| crystal | space group | functional | result |
|---|---|---|---|
| Fe3RhSb8 | P2/m | r2SCAN | V<sub>zz</sub> at the Rh nucleus 5.31 ×10²¹ V/m²; η<sub>Q</sub>(Rh) 0.70 |
| BaPt4In | F-43m | r2SCAN | V<sub>zz</sub> at the Ba nucleus 0.00 ×10²¹ V/m²; V<sub>zz</sub> at the In nucleus 0.00 ×10²¹ V/m² |
| BiCr<sub>2</sub>GeO<sub>8</sub> | Cmmm, No. 65 | r2SCAN+U | V<sub>zz</sub> at the Bi nucleus 26.8 ×10²¹ V/m²; η<sub>Q</sub>(Bi) 0.33; magnitude of the Bi quadrupole coupling constant 274 MHz; frequency of the uppermost Bi NQR line 45.2 MHz; V<sub>zz</sub> at the Cr nucleus -2.55 ×10²¹ V/m²; η<sub>Q</sub>(Cr) 0.67 |
| NaO<sub>6</sub>Si<sub>2</sub>Tb | P2<sub>1</sub>/c, No. 14 | r2SCAN | V<sub>zz</sub> at the Na nucleus 1.18 ×10²¹ V/m²; η<sub>Q</sub>(Na) 0.45; magnitude of the Na quadrupole coupling constant 2.96 MHz; frequency of the uppermost Na NQR line 1.53 MHz |
| Ge<sub>3</sub>La<sub>2</sub>Ni<sub>2</sub> | Cmcm, No. 63 | r2SCAN | V<sub>zz</sub> at the Ni nucleus -2.08 ×10²¹ V/m²; η<sub>Q</sub>(Ni) 0.18; magnitude of the Ni quadrupole coupling constant 8.16 MHz; frequency of the uppermost Ni NQR line 4.10 MHz |
| CdCl<sub>5</sub>CsK<sub>2</sub> | Immm, No. 71 | r2SCAN+rVV10 | V<sub>zz</sub> at the Cs nucleus 4.77 ×10²¹ V/m²; η<sub>Q</sub>(Cs) 0.44; magnitude of the Cs quadrupole coupling constant 0.396 MHz; frequency of the uppermost Cs NQR line 0.083 MHz; V<sub>zz</sub> at the K nucleus -1.27 ×10²¹ V/m²; η<sub>Q</sub>(K) 0.28 |
| ZrPd4Au7 | P-1 | r2SCAN | V<sub>zz</sub> at the Zr nucleus 3.33 ×10²¹ V/m²; η<sub>Q</sub>(Zr) 0.35; magnitude of the Zr quadrupole coupling constant 14.2 MHz; frequency of the uppermost Zr NQR line 4.15 MHz |
| CuH<sub>2</sub>Ti<sub>2</sub> | I4/mmm, No. 139 | r2SCAN | V<sub>zz</sub> at the Ti nucleus 0.30 ×10²¹ V/m²; η<sub>Q</sub>(Ti) 0.00; magnitude of the Ti quadrupole coupling constant 1.77 MHz; frequency of the uppermost Ti NQR line 0.379 MHz; V<sub>zz</sub> at the Cu nucleus 3.99 ×10²¹ V/m²; η<sub>Q</sub>(Cu) 0.00 |
| Hf2In | I4/mmm | r2SCAN | V<sub>zz</sub> at the In nucleus -12.6 ×10²¹ V/m²; η<sub>Q</sub>(In) 0.00; magnitude of the In quadrupole coupling constant 236 MHz; frequency of the uppermost In NQR line 39.3 MHz |
| Al<sub>5</sub>Ca<sub>2</sub> | C2/m, No. 12 | r2SCAN | V<sub>zz</sub> at the Ca nucleus 0.47 ×10²¹ V/m²; η<sub>Q</sub>(Ca) 0.03; magnitude of the Ca quadrupole coupling constant 0.464 MHz; frequency of the uppermost Ca NQR line 0.099 MHz |
| CaCu<sub>3</sub>Mn<sub>2</sub>O<sub>12</sub>Ru<sub>2</sub> | C2/m, No. 12 | r2SCAN+U | V<sub>zz</sub> at the Ca nucleus -0.48 ×10²¹ V/m²; η<sub>Q</sub>(Ca) 0.00; magnitude of the Ca quadrupole coupling constant 0.478 MHz; frequency of the uppermost Ca NQR line 0.102 MHz; V<sub>zz</sub> at the Mn nucleus -2.72 ×10²¹ V/m²; η<sub>Q</sub>(Mn) 0.67 |
| LaIrP | I41md | r2SCAN | V<sub>zz</sub> at the La nucleus 2.72 ×10²¹ V/m²; η<sub>Q</sub>(La) 0.74; magnitude of the La quadrupole coupling constant 13.5 MHz; frequency of the uppermost La NQR line 2.73 MHz; V<sub>zz</sub> at the P nucleus -1.39 ×10²¹ V/m²; η<sub>Q</sub>(P) 0.14 |